Simulation summary

Compound	Symmetry	System	Functional	Remark	Mean electron effective mass [m_e]
Ti₄MgCaO₁₀	Amm2, no. 38	-	PBEsol	doubtful	1.24
Sc₂USr₃P₆	C2/m, no. 12	-	r2SCAN	-	7.70
CsV3O8	P21/m	-	r2SCAN	-	3.10
Pb4Br4ICl3	Cm	-	r2SCAN+rVV10	-	0.65
ordered Ca₀.₅Sr₀.₅O₂	C2/m, no. 12	under an applied pressure of 12 GPa	TASK	doubtful	1.03
ErDy₂SmN₄	P2/m, no. 10	-	r2SCAN	-	0.18
InAgRb₂As₂	Ibam, no. 72	-	r2SCAN+rVV10	-	0.12
Ca5Si2As6	Pbam	-	r2SCAN	-	0.27
NbHS₂	R3m, no. 160	-	r2SCAN+rVV10	-	0.79
caesium magnesium chloride	P6₃/mmc, no. 194	-	r2SCAN+rVV10	-	0.38
WNb₂MnLi₄O₁₂	P1, no. 1	-	r2SCAN+U	-	1.10
lithium magnesium germanate	Pmn2₁, no. 31	-	r2SCAN	-	0.46
RhCs₂Cl₂F₄	I4/mmm, no. 139	-	r2SCAN	-	49.00
Ba3Sc2WO9	P-3m1	-	r2SCAN	-	1.10
orthorhombic niobium oxide phosphate	Pnma, no. 62	-	r2SCAN	-	1.00
Zn₃HgBeS₃Te₂	Cm, no. 8	-	r2SCAN+rVV10	-	0.16
Zr3PtS4Se4	P3m1	-	rVV10	-	0.52
BiK₂SbS₂Te₂	P2₁/m, no. 11	2/2 SL	r2SCAN	-	0.21
Rb3Pm3ThSe8	R-3m	-	r2SCAN+rVV10	-	0.68
Rb2ZnPo2	Ibam	-	r2SCAN	-	0.17
GaFr₂Cl₅	I4mm, no. 107	-	r2SCAN+rVV10	-	0.66
AlGaSc₂N₄	P3m1, no. 156	-	v2-sregTM	-	0.29
AgCuP₂N₄	I4̄, no. 82	1/1 SL	HSE06	-	0.47
Cu₂LiNaF₈	I422, no. 97	-	r2SCAN	-	3.50